Calculated properties

CoGaNiTa (F-43m) was studied in r2SCAN, where its CIELAB lightness equals 72, its a* coordinate in CIELAB color space equals 2, its colour coordinate b* equals -3 and its CIELAB chroma C* equals 4.